DFT results

InScSe₂ (R3̄m, no. 166), conduction electrons by HSE06 + SOC => Seebeck coefficient α for a doping density of 1e+18/cm³ at 300 K -521 μV K⁻¹, Seebeck coefficient α for a doping density of 1e+21/cm³ at 300 K -64 μV K⁻¹
NaCl-type lanthanum arsenide, free holes by r²SCAN + SOC (remark: The undoped crystal's own electrons and holes change the coefficient by 10 μV/K or more up to 10¹⁹ per cm³ at 300 K, up to 10²⁰ at 600 K and up to 10²⁰ at 900 K, and the second set's often at heavier doping and lower temperature too. Those values, of which some even have their sign reversed, hang on the overlap, and on giving electrons and holes the same relaxation time. r2SCAN can close a real gap. HSE06 gives these bands no gap) => Seebeck coefficient α for a doping density of 1e+18/cm³ at 300 K -57 μV K⁻¹, Seebeck coefficient α for a doping density of 1e+19/cm³ at 300 K -24 μV K⁻¹, Seebeck coefficient α for a doping density of 1e+20/cm³ at 300 K 78 μV K⁻¹, Seebeck coefficient α for a doping density of 1e+21/cm³ at 300 K 57 μV K⁻¹
beta-BBO (barium borate), free holes by HSE06 + SOC (remark: The holes are so heavy that they may hop rather than move in bands, which the calculation assumes) => Seebeck coefficient α for a doping density of 1e+18/cm³ at 300 K 720 μV K⁻¹, Seebeck coefficient α for a doping density of 1e+19/cm³ at 300 K 521 μV K⁻¹, Seebeck coefficient α for a doping density of 1e+20/cm³ at 300 K 323 μV K⁻¹, Seebeck coefficient α for a doping density of 1e+21/cm³ at 300 K 127 μV K⁻¹
Bi₃O₄Cl (C2/c, no. 15), conduction electrons by r²SCAN + SOC => Seebeck coefficient α for a doping density of 1e+18/cm³ at 300 K -437 μV K⁻¹, Seebeck coefficient α for a doping density of 1e+19/cm³ at 300 K -250 μV K⁻¹, Seebeck coefficient α for a doping density of 1e+20/cm³ at 300 K -106 μV K⁻¹